According to PET-OMat-S (machine-learned potential), Cu4MgHgSn2Se4Te4 (space group Amm2, #38) has a volume of the conventional unit cell (32 atoms) of 893.2 Å³. According to r2SCAN+rVV10, RbCuBr2F (space group P21/m) has a volume of the conventional unit cell of 244.9 Å³, a number of formula units Z of 2 and a volume per atom of 24.49 Å³. According to r2SCAN+rVV10, Sr2InNpS6 (strontium indium neptunium sulfide) (space group P2_1/c, #14) has a volume of the conventional unit cell (20 atoms) of 489.0 Å³. According to r2SCAN+U+rVV10, CsCo2Cl5 (space group P31m) has a unit cell volume of 217.2 Å³ and a number of formula units Z of 1. At the SevenNet-0+D3(BJ) (machine-learned potential) level, RbLiS (rubidium lithium sulfide) (space group P4/nmm, #129) shows a unit cell volume of 136.4 Å³, a number of formula units Z of 2 and a volume per atom of 22.73 Å³. At the r2SCAN+rVV10 level, YBiO4 (yttrium bismuth oxide) (space group P2/c, #13) shows a cell volume (12 atoms) of 155.9 Å³. According to r2SCAN+rVV10, C5H7CdCl2N3O3 (space group P-1, #2) has a volume of the unit cell of 472.5 Å³, a number of formula units Z of 2 and a volume per atom of 11.25 Å³. According to DFT (r2SCAN), Sc3MgO (scandium magnesium oxide) (space group Pmmm, #47) has a volume of the unit cell (Z = 1) of 92.95 Å³. At the rev-vdW-DF2 level, ScGeBiTe4 (space group R3m, #160) shows a conventional cell volume (hexagonal axes, 21 atoms) of 640.8 Å³ and a volume per atom of 30.51 Å³. According to DFT (r2SCAN), the V-Mn-Fe compound V5Mn4Fe2 (space group I4/mmm, #139) has a cell volume V of 284.7 Å³ and a number of formula units Z of 2. According to PET-MAD-S 1.6 (machine-learned potential), WCrO6 (tungsten chromium oxide) (space group Pmm2, #25) (remark: doubtful: it relaxed to a cell whose proportions differ from the given one's by over 8%) has a volume of the conventional unit cell of 111.6 Å³ and a number of formula units Z of 1. According to DFT-PBEsol, the Nb-Ru-Al compound Nb2RuAl3 (space group P6_3/mmc, #194) has a conventional cell volume of 183.0 Å³ and a number of formula units Z of 2. According to DFT-PBEsol, ScCdInO4 (scandium cadmium indium oxide) (space group R3m, #160) has a volume of the conventional unit cell (hexagonal axes) of 285.6 Å³ and a number of atoms in the cell of 21. According to SevenNet-0 (machine-learned potential), Nb2CrSe4 (niobium chromium selenide) (space group C2/m, #12) has a cell volume (Z = 2) of 275.0 Å³ and a volume per atom of 19.64 Å³. According to DFT (r2SCAN), TaBN (space group Cmcm) has a cell volume (Z = 4) of 109.8 Å³. At the CHGNet 0.3.0+D3(BJ) (machine-learned potential) level, Si3GeN4SeO (space group P1) shows a conventional cell volume of 131.7 Å³ and a number of atoms in the cell of 10. At the DFT (r2SCAN) level, Ag3PbCl2F6 (space group C2/m, #12) shows a volume of the conventional unit cell (Z = 2) of 420.7 Å³. At the DFT (r2SCAN) level, the Zr-Ti-Nb-Au compound ZrTiNbAu (space group P4mm, #99) shows a cell volume V of 74.02 Å³, a number of atoms in the cell of 4 and a volume per atom of 18.51 Å³. At the DFT-PBEsol level, CaCuO2 (calcium copper oxide) (space group P4/mmm, #123) shows a cell volume of 46.13 Å³ and a number of formula units Z of 1. At the DFT (r2SCAN) level, RbIrS2 (rubidium iridium sulfide) (space group R-3m, #166) shows a conventional cell volume (hexagonal axes, 12 atoms) of 252.8 Å³. According to optB88-vdW, ditantalum silicide (space group I4/mcm, #140) has a volume of the unit cell of 194.9 Å³ and a number of formula units Z of 4. According to r2SCAN+rVV10, K2Ca5S2 (potassium calcium sulfide) (space group P-3m1, #164) has a unit cell volume (9 atoms) of 341.7 Å³. At the DFT (r2SCAN) level, Hf2LiIn (space group P4/mmm) shows a unit cell volume (4 atoms) of 78.63 Å³. According to DFT-PBEsol, Ti2CAl MAX phase has a cell volume (8 atoms) of 109.0 Å³ and a volume per atom of 13.63 Å³. According to PET-OMat-S (machine-learned potential), CrHfWN3 (chromium hafnium tungsten nitride) (space group P3m1, #156) has a volume of the conventional unit cell of 61.55 Å³, a number of atoms in the cell of 6 and a volume per atom of 10.26 Å³. According to DFT (r2SCAN), Na8HfGe4Se12 (space group P2, #3) has a unit cell volume (Z = 1) of 639.8 Å³ and a volume per atom of 25.59 Å³. According to PBE+D3(BJ), MoSSe (space group P-6m2, #187) has a cell volume V (Z = 2) of 110.7 Å³. According to DFT-PBEsol, Fr2AgCl6 (francium silver chloride) (space group Fm-3m, #225) has a cell volume V of 1068 Å³, a number of atoms in the cell of 36 and a volume per atom of 29.66 Å³. According to hybrid DFT (HSE06), ZrMo2 Laves phase has a unit-cell volume (Z = 8) of 430.1 Å³. At the r2SCAN+U level, BeNiScO4 (space group Pnma) shows a volume of the conventional unit cell of 268.8 Å³ and a number of formula units Z of 4. According to DFT (r2SCAN), Nb4B (space group Cmcm) has a cell volume (Z = 4) of 307.8 Å³. According to r2SCAN+rVV10, ZnAlSbSe (space group R3m, #160) has a unit cell volume (hexagonal axes) of 311.0 Å³ and a number of formula units Z of 3.